Calculated properties

Q: What does Boltzmann equation in r²SCAN+U give for Sr₃CuMnO₆ [C2/c, #15] (remark: without scattering by spins)?
A: The ratio of κph along the most conductive direction to that along the least conductive (300 K, Boltzmann equation, r²SCAN+U) is 1.62, the κ_lat along the lowest-conductivity axis (T = 300 K, BTE, r²SCAN+U) is 3.91 W/m-K and the average κ_lat (r2SCAN+U, 300 K) is 5.08 W/m-K.

Task: estimate the Boltzmann equation in r²SCAN+U result for monoclinic wolframite-type CuWO4 [P2/c] (remark: without scattering by spins).
Answer: ratio of κph along the most conductive direction to that along the least conductive (300 K, Boltzmann equation, r²SCAN+U) 1.85, κ_lat along the lowest-conductivity axis (T = 300 K, BTE, r²SCAN+U) 5.00 W/m-K and average κ_lat (r2SCAN+U, 300 K) 6.93 W/m-K

Task: estimate the Boltzmann equation in r²SCAN+U result for 2H-AgFeO2 [P63/mmc] (remark: without scattering by spins).
Answer: ratio of κph along the most conductive direction to that along the least conductive (300 K, Boltzmann equation, r²SCAN+U) 1.52, κ_lat along the lowest-conductivity axis (T = 300 K, BTE, r²SCAN+U) 17.87 W/m-K and average κ_lat (r2SCAN+U, 300 K) 20.99 W/m-K